First-principles data

Calculations on AuBrRb2 (Cmcm) with r2SCAN+SOC yield a unit cell volume (16 atoms) of 627.2 Å³.

Calculations on VO2 (I41/amd) with DFT (PBE) yield a cell volume V (Z = 4) of 131.8 Å³.

With HSE06 hybrid DFT, we obtain for GaInS2Se (Cm) a cell volume (10 atoms) of 254.8 Å³.

Calculations on NbPt4SSe9 (P3m1) with rev-vdW-DF2 yield a volume of the unit cell (15 atoms) of 315.7 Å³ and a volume per atom of 21.05 Å³.

With r2SCAN+U, we obtain for CuFeCl6 (P2/c) a unit cell volume of 472.8 Å³ and a number of atoms in the cell of 16.

Calculations on O5PbRb6 (I4mm) with WC yield a unit cell volume (24 atoms) of 500.7 Å³ and a volume per atom of 20.86 Å³.

Calculations on Nb2RuAg (P4/mmm) with MACE-MPA-0 (machine-learned potential) yield a cell volume V of 68.11 Å³ and a number of formula units Z of 1.

With r2SCAN+rVV10, we obtain for MgSi2Se5 (I-42d) a unit cell volume (Z = 8) of 1655 Å³.

With DFT (PBE), we obtain for O6Si2Zr (C2) a volume of the conventional unit cell (Z = 2) of 285.5 Å³.

With TPSS, we obtain for wurtzite InSb a unit-cell volume of 143.6 Å³, a number of atoms in the cell of 4 and a volume per atom of 35.90 Å³.

With HSE06 hybrid DFT, we obtain for thorite (O4SiTh) a cell volume (24 atoms) of 321.8 Å³.

With DFT (PBEsol), we obtain for OSV (Pmn2_1) a unit cell volume of 79.27 Å³ and a number of atoms in the cell of 6.

With r2SCAN+rVV10, we obtain for Si4BiAs5 (P-3m1) a volume of the unit cell (20 atoms) of 486.6 Å³.

With r2SCAN meta-GGA, we obtain for SrNbF6 (Fm-3m) a volume of the conventional unit cell (32 atoms) of 678.5 Å³.

Calculations on HgI2 (R-3m) with rVV10 yield a cell volume V (hexagonal axes, Z = 6) of 665.8 Å³.

With PW91, we obtain for AlCoTaTi (Pmmm) a cell volume V of 59.48 Å³ and a number of formula units Z of 1.

Calculations on KLaO5Te (Pnma) with r2SCAN meta-GGA yield a unit cell volume of 445.1 Å³, a number of formula units Z of 4 and a volume per atom of 13.91 Å³.

With r2SCAN+U, we obtain for YCoMnO5 (C2/c) a unit cell volume (32 atoms) of 364.2 Å³.

Calculations on KNaO (P4/nmm) with HSE06+D3 yield a unit cell volume of 90.60 Å³ and a number of formula units Z of 2.

With r2SCAN meta-GGA, we obtain for Al2CrInSe6 (C2/c) a unit cell volume of 945.2 Å³ and a number of formula units Z of 4.

With vdW-DF-cx, we obtain for F3InMg (Pm-3m) a unit-cell volume of 69.03 Å³ and a number of formula units Z of 1.

Calculations on Mg4O16STe3 (P-43m) with r2SCAN meta-GGA yield a cell volume V of 585.7 Å³, a number of formula units Z of 1 and a volume per atom of 24.40 Å³.

Calculations on Cs2SrICl3 (Pbcm) with r2SCAN+rVV10 yield a unit-cell volume of 1144 Å³ and a number of formula units Z of 4.

Calculations on BaO3Pd2 (Cmmm) with PET-OMat-S (machine-learned potential) yield a volume of the unit cell (12 atoms) of 201.6 Å³.